First-principles data

r2SCAN+rVV10 gives monoclinic IrCo3Se8 in C2/m an interband ε2 (0.5 eV) of 43, an interband ε2 (0.75 eV) of 25, an interband ε2 (1 eV) of 26, an interband ε2 (1.25 eV) of 22, an interband ε2 (1.5 eV) of 16 and an interband ε2 (2 eV) of 16.
PET-OMAD-S (machine-learned potential) predicts that monoclinic HfSnSi2O8 in C2/m has a lowest optical phonon at the zone centre (negative if imaginary) of 92.86 cm⁻¹, a mean lattice thermal conductivity at 300 K of 13.22 W/(m K) and a mean lattice thermal conductivity at 300 K with a single isotope of each element of 13.42 W/(m K).